First-principles data

1. Ba2GeP2 (space group P2_1/c, #14), conduction electrons: HSE06 + spin-orbit coupling peak τ-scaled power factor σS²/τ at 300 K 10 ×10¹⁰ W/(m K² s), peak τ-scaled power factor σS²/τ at 600 K 22 ×10¹⁰ W/(m K² s), peak τ-scaled power factor σS²/τ at 900 K 31 ×10¹⁰ W/(m K² s)
2. BaSrSb2 (space group P-62m, #189): r2SCAN+rVV10 shifted to the HSE06 gap calculated E_onset − Eg 0.98 eV, absorption threshold for vertical transitions at α = 10 μm⁻¹ 2.07 eV, η_max of an ideal 0.5 μm thick solar cell (direct transitions only) 8.4 %